First-principles data

r2SCAN run on Li₂PbO₂ [Pm, #6] finished: net magnetic moment per formula unit = 0.00 μB
r2SCAN run on VRhIrZn [Pmm2, #25] finished: total spin moment per formula unit = 0.95 μB
PBEsol run on MnFeCoNi [Amm2, #38] (remark: another spin order may be lower) finished: net magnetic moment per formula unit = 8.49 μB
r2SCAN+D4 run on HgNbVO₆ [C2/m, #12] finished: magnetic moment = 0.00 μB/formula unit
HSE06 run on KCuSc₂S₄ [R3m, #160] finished: net magnetic moment = 0.00 μB/formula unit
r2SCAN run on Sc₂Hf₂Os₂Cu [I4mm, #107] finished: total spin moment = 0.00 μB/formula unit
r2SCAN+rVV10 run on Sr₂MgO₂Cl₂ [I4/mmm, #139] finished: net moment per formula unit = 0.00 μB
r2SCAN+rVV10 run on CdI2 [P21/c] finished: net moment = 0.00 μB per formula unit
HSE06 run on arsenopyrite-type RhP₂ finished: total magnetic moment per formula unit = 0.00 μB
r2SCAN run on ZnMo₂O₅ [P2₁/c, #14] finished: total magnetic moment = 0.00 μB per formula unit
HSE06 run on TiCuAl [Imma] finished: net magnetic moment = 1.45 μB per formula unit
r2SCAN run on Pd₂Hg₂In [P4/mbm, #127] finished: net magnetic moment = 0.00 μB per formula unit
r2SCAN run on MoReN [P6₃mc, #186] finished: total magnetic moment = 0.00 μB per formula unit
r2SCAN+rVV10 run on K₃LiPb₂O₆ [C2/m, #12] finished: net magnetic moment = 0.00 μB/formula unit
HSEsol run on LiAlS2 [P-4m2] finished: magnetic moment = 0.00 μB/formula unit
r2SCAN+rVV10 run on La₅Zn₂O₂ [Ima2, #46] finished: net moment per formula unit = 0.00 μB